Computed values

With HSE06, we obtain for an Y vacancy (V_Y) in amorphous O0.6Y0.4 (site average) (remark: this method missed its lab check; a learned potential made the glass) an Et − EV, vertical transition -2 → -3 of 3.41 eV, a vertical (Franck–Condon) -2 → -3 transition level below the CBM of 1.75 eV, an Et − EV, vertical transition -3 → -2 of 0.34 eV and a vertical (Franck–Condon) -3 → -2 transition level below the CBM of 4.83 eV.